Computed values

Zn3MgS2Se2 (space group Pm); r2SCAN+rVV10; unit cell volume (8 atoms) 173.3 Å³; volume per atom 21.66 Å³
LaHg2NaP2 (space group P-3m1); PBEsol; unit cell volume (6 atoms) 137.9 Å³; volume per atom 22.98 Å³
IrNbSi (space group F-43m); HSE06; unit cell volume 204.6 Å³; number of formula units Z 4
Sc6Ru5Ge (space group Immm); r2SCAN; unit cell volume (24 atoms) 398.5 Å³